Simulation summary

- Pd2Si3 (space group P63/mmc): r²SCAN cell volume 157.5 Å³, number of formula units Z 2
- Hg5S2Se3 (space group R3m): r²SCAN+SOC cell volume (hexagonal axes) 834.2 Å³, number of formula units Z 3
- Al4Ni2CoPt (space group Amm2): r²SCAN cell volume (Z = 2) 198.5 Å³
- Li6O4 (space group C2/m): r²SCAN cell volume (20 atoms) 166.4 Å³, volume per atom 8.320 Å³